LaMg2Ru (space group Cmcm, No. 63); r2SCAN meta-GGA; unit cell volume 372.6 Å³; number of atoms in the cell 16
C4H7AsO2S2 (space group Fdd2); r2SCAN+rVV10; unit cell volume 2668 Å³; number of formula units Z 16